Calculated properties

Al16Ba2Pt9 (Immm, No. 71) / DFT-r2SCAN / average QTAIM atomic volume of Ba 23.8 Å^3 / average QTAIM atomic volume of Pt 33.8 Å^3 / average QTAIM atomic volume of Al 7.5 Å^3
PdAg2Au4 (Cmmm) / DFT-r2SCAN / average QTAIM atomic volume of Pd 15.1 Å^3 / average QTAIM atomic volume of Ag 17.6 Å^3 / average QTAIM atomic volume of Au 17.8 Å^3
AlMnRh2 (P4/mmm, No. 123) / DFT-r2SCAN / average QTAIM atomic volume of Rh 19.3 Å^3 / average QTAIM atomic volume of Mn 10.0 Å^3 / average QTAIM atomic volume of Al 5.6 Å^3
TiWGe (Pnma) / DFT-r2SCAN / average QTAIM atomic volume of Ti 10.7 Å^3 / average QTAIM atomic volume of W 18.4 Å^3 / average QTAIM atomic volume of Ge 18.3 Å^3